| compound | symmetry | functional | remark | result |
|---|---|---|---|---|
| Sr5Au2N2 | No. 12 | r²SCAN+rVV10 | - | interband ε2 (3 eV) 4.6; interband ε2 (5 eV) 3.6 |
| Ti3ZnB4 | Pmmm | r2SCAN | - | elastic constant (C44) 206 GPa; elastic constant (C55) 211 GPa; elastic constant (C66) 238 GPa |
| C32H24N2O14Rh2 | No. 2 | r²SCAN+rVV10 | - | net magnetic moment 0.04 μB/atom |
| Sc2AlGe2 | No. 127 | r2SCAN | metallic, and in good metals electrons carry most of the heat | bulk over shear modulus 1.56; longitudinal sound speed 6.20 km/s; transverse sound speed 3.65 km/s; mean sound speed 4.04 km/s; Debye temperature 458 K; minimum lattice thermal conductivity 1.1 W/(m K) |
| Y3ZrCo8 | No. 160 | r2SCAN | - | states at the Fermi level per eV per atom of its element (Y 4d) 0.36; states at the Fermi level per eV per atom of its element (Zr 4d) 0.58; states at the Fermi level per eV per atom of its element (Co 3d) 1.03 |
| Ba2ScSbO6 | No. 225 | r2SCAN | - | strongest Raman line 512 cm-1; strongest Raman line percent of area 62; strongest Raman line efficiency 140 ×10⁻⁹ per cm per sr; total Raman efficiency 230 ×10⁻⁹ per cm per sr; mean electronic permittivity 4.20 |
| Ca2YbCu2O4Br2 | No. 139 | r²SCAN+rVV10 | - | net magnetic moment 0.00 μB/atom |
| Zn2SnSiAs4 | No. 121 | HSE06 + SOC | - | undoped Seebeck coefficient (a, 600 K) -330 μV/K; undoped Seebeck coefficient (a, 900 K) -234 μV/K; undoped Seebeck coefficient (c, 600 K) -204 μV/K; undoped Seebeck coefficient (c, 900 K) -99 μV/K |